At the r2SCAN+rVV10 level, Ga3AlSe4 [P63mc] (at 600 K) shows a median vg of heat-carrying phonons along the direction of lowest κ of 1.2 km/s and a median lifetime of phonons carrying heat along the worst-conducting direction of 39 ps.
According to HSE06, RbMgMnCl6 [#5] has a maximum magnitude of the atomic-sphere moment μ(Mn) of 3.75 Bohr magnetons.